## CsTmMnBr₆ (P312)
r2SCAN+U+rVV10 results
site-projected moment m(Mn), neglecting 4f moments: 4.57 μB

## Pt₂CuAu₆ (C2/m)
DFT (r2SCAN) results
worst-axis resistivity scaling figure of merit ρ_0 × λ: 12.3 ×10⁻¹⁶ Ω m²

## Zr₃C₂Sb (P6₃/mmc)
DFT (r2SCAN) results
plasma frequency: 4.69 eV
rms Fermi velocity ⟨v_F²⟩^(1/2): 6.30 ×10⁵ m/s
product of resistivity and mean free path: 14.6 ×10⁻¹⁶ Ω m²
ħω_p,min: 2.95 eV
Drude plasma energy (maximum over directions): 5.35 eV
figure of merit ρλ along the optimal transport axis: 11.5 ×10⁻¹⁶ Ω m²

## Na₂CdSnS₄ (C2)
rVV10 results
ΔH_f: -0.83 eV atom⁻¹

## Mg₂OsH₆ (Fm3̄m), hole carriers
HSE06 + SOC results
remark: The holes are so heavy that they may hop rather than move in bands, which the calculation assumes
Seebeck coefficient at 900 K and a carrier concentration of 1e+18 cm⁻³: 896 μV K⁻¹
Seebeck coefficient at 900 K and a carrier concentration of 1e+19 cm⁻³: 697 μV K⁻¹
Seebeck coefficient at 900 K and a carrier concentration of 1e+20 cm⁻³: 499 μV K⁻¹
Seebeck coefficient at 900 K and a carrier concentration of 1e+21 cm⁻³: 300 μV K⁻¹

## C₂H₆O (Pc)
r2SCAN+rVV10 results
mean force-constant self-term for C: 819 N/m
mean force-constant self-term for H: 228 N/m
mean force-constant self-term for O: 487 N/m

## Heusler LuPd₂Sn
DFT (r2SCAN) results
Lu-5d N(E_F) per eV per Lu atom: 0.46
Lu-4f N(E_F) per eV per Lu atom: 0.001
Pd-4d N(E_F) per eV per Pd atom: 0.24
Sn-5s N(E_F) per eV per Sn atom: 0.032
Sn-5p N(E_F) per eV per Sn atom: 0.49

## Bi₆SiTe₁₀ (R3̄m)
r2SCAN+rVV10 results
ΔH_f: -0.20 eV atom⁻¹

## Mg₂Pd₈Al (C2/m)
DFT (r2SCAN) results
imaginary part of the dielectric constant due to interband transitions at 3 eV: 10
imaginary part of the dielectric constant due to interband transitions at 5 eV: 5.4

## Ti₂NbAs₂ (P4/mbm)
DFT (r2SCAN) results
imaginary part of the dielectric constant due to interband transitions at 3 eV: 14
imaginary part of the dielectric constant due to interband transitions at 5 eV: 12

## GaScIn₂N₄ (Cm), -1% biaxial strain in the (100) plane
DFT (PBEsol) results
E(ε) − E(0): 3.091 meV/atom
average of the two in-plane principal stresses (tension taken as positive): -4.391 GPa

## Tl₃Tm₃NpS₈ (R3̄m)
r2SCAN+rVV10 results
remark: 4f levels left out
convex hull distance ΔE_hull: 20 meV/atom
ρ_calc: 6.70 g/cm³
net magnetic moment excluding 4f moments: 0.00 μB per formula unit
formation energy E_f calculated with spin–orbit coupling (SOC): -1.706 eV atom⁻¹

## Ta₀.₇₁Zr₀.₂₉O₂.₃₅₅ glass
r2SCAN+rVV10 results
remark: a learned potential made the glass
specific heat capacity in the harmonic approximation at 100 K: 0.137 J g⁻¹ K⁻¹
specific heat capacity in the harmonic approximation at 150 K: 0.203 J g⁻¹ K⁻¹
specific heat capacity in the harmonic approximation at 200 K: 0.255 J g⁻¹ K⁻¹
specific heat capacity in the harmonic approximation at 250 K: 0.293 J g⁻¹ K⁻¹
specific heat capacity in the harmonic approximation at 300 K: 0.322 J g⁻¹ K⁻¹
specific heat capacity in the harmonic approximation at 400 K: 0.361 J g⁻¹ K⁻¹

## CsTl₅O₈ (C2/m)
DFT (r2SCAN) results
electron effective mass along a direction 15° from [101̄]: 0.24 mₑ
electron effective mass along a direction 24° from [101]: 0.29 mₑ
electron effective mass along b: 0.34 mₑ

## Na4Ni(P2O7)F2 (Imma)
r2SCAN+U results
remark: has imaginary modes; without LO-TO splitting
highest Γ-point phonon frequency: 1188 cm-1

## Ba₂Cu₄Zn₅ (C2/m)
hybrid DFT (HSE06) results
DOS near E_F (about ±0.4 eV): 0.397 states/eV per atom